ZrCuInGa [Pmmm] was studied in DFT (r2SCAN), where its mean net atomic charge of Zr from Bader analysis equals 1.32 e, its mean net atomic charge of Cu from Bader analysis equals -0.50 e, its mean net atomic charge of In from Bader analysis equals -0.21 e and its mean net atomic charge of Ga from Bader analysis equals -0.61 e.